Calculated properties

[r2SCAN+U] Ca2CrVO7 in Cm, No. 8: average spin moment m_s per Cr site including the moments it induces = 1 μ_B
[r2SCAN+U] Fr2NaMoF6 in Fm-3m, No. 225: average spin moment m_s per Mo site including the moments it induces = 3 μ_B
[r2SCAN+U+rVV10] FeBr2·4H2O in P2_1/c, No. 14: average spin moment m_s per Fe site including the moments it induces = 4 μ_B
[r²SCAN] Sr2ZrIrO6 in Fm-3m: average spin moment m_s per Ir site including the moments it induces = 0.99 μ_B
[r²SCAN] SrIrO3 in C2/c, No. 15: average spin moment m_s per Ir site including the moments it induces = 0.98 μ_B
[r²SCAN] Sr3IrO6 in P2_1/c, No. 14: average spin moment m_s per Ir site including the moments it induces = 2.89 μ_B
[r²SCAN] Ca2MgRhO6 in C2/m, No. 12: average spin moment m_s per Rh site including the moments it induces = 2.83 μ_B
[r²SCAN] B2 VRu in Pm-3m, No. 221: average spin moment m_s per V site including the moments it induces = 0.80 μ_B
[r²SCAN] SrRhF6 in R-3, No. 148: average spin moment m_s per Rh site including the moments it induces = 1 μ_B
[r2SCAN+U] EuNiGe2 in Cmcm, No. 63: average spin moment m_s per Eu site including the moments it induces = 7.03 μ_B
[r2SCAN+U] NiCo3F8 in P1, No. 1: average spin moment m_s per Ni site including the moments it induces = 2 μ_B
[r²SCAN] RbMnScSe3 in Cmcm: average spin moment m_s per Mn site including the moments it induces = 4.85 μ_B
[r2SCAN+U] Sr2MnAsO6 in I4/m: average spin moment m_s per Mn site including the moments it induces = 4 μ_B
[r²SCAN] LaNiRhSi2 in I-4m2, No. 119: average spin moment m_s per Ni site including the moments it induces = 0.60 μ_B, average spin moment m_s per Rh site including the moments it induces = 0.35 μ_B
[r²SCAN] Ba3IrO6 in Fm-3m, No. 225: average spin moment m_s per Ir site including the moments it induces = 2.85 μ_B
[r2SCAN+U] CaW(PO4)2 in C2/m, No. 12: average spin moment m_s per W site including the moments it induces = 2 μ_B
[r²SCAN] Ba2RuO3 in Immm, No. 71 (remark: With all its spins parallel, the crystal lies 26 meV per spin above this order in r2SCAN, which is far less than in the model. So its spins don't follow the model, and none of these values can be relied on): average spin moment m_s per Ru site including the moments it induces = 1.59 μ_B
[r²SCAN] Zr12Co6Sb in Im-3, No. 204: average spin moment m_s per Zr site including the moments it induces = 0.13 μ_B
[r²SCAN] Sr2CoRhO6 in C2/m: average spin moment m_s per Co site including the moments it induces = 5.98 μ_B
[r2SCAN+U] WO(PO4) in Pna2_1, No. 33: average spin moment m_s per W site including the moments it induces = 1 μ_B
[r²SCAN] ZrCr2CP in Cmcm, No. 63: average spin moment m_s per Cr site including the moments it induces = 1.13 μ_B
[r2SCAN+U] Sr2ScWO6 in P-1, No. 2: average spin moment m_s per W site including the moments it induces = 1 μ_B
[r²SCAN] Sc5ZrZn6 in Cmmm, No. 65: average spin moment m_s per Zr site including the moments it induces = 1.36 μ_B
[r²SCAN] Pr2Ru2O7 in Fd-3m, No. 227: average spin moment m_s per Ru site including the moments it induces = 1.85 μ_B
[r²SCAN] Sr2AlRuO6 in Fm-3m: average spin moment m_s per Ru site including the moments it induces = 2.83 μ_B
[r²SCAN] Sr2MnGaO5 in Ima2, No. 46: average spin moment m_s per Mn site including the moments it induces = 3.89 μ_B
[r2SCAN+U] Ba3Zr2VO9 in C2/m, No. 12: average spin moment m_s per V site including the moments it induces = 1 μ_B
[r²SCAN] CrRuIr2 in Pmm2, No. 25: average spin moment m_s per Cr site including the moments it induces = 1.31 μ_B
[r2SCAN+rVV10] Tl2NbCl6 in I4/mmm, No. 139: average spin moment m_s per Nb site including the moments it induces = 1 μ_B
[r²SCAN] Ba3Cu2HgO6 in P4/mmm: average spin moment m_s per Cu site including the moments it induces = 0.58 μ_B
[r2SCAN+U] SrMn(SeO3)2 in P21/c: average spin moment m_s per Mn site including the moments it induces = 5 μ_B
[r2SCAN+rVV10] Ru(SO4)2 in C2/m, No. 12: average spin moment m_s per Ru site including the moments it induces = 2 μ_B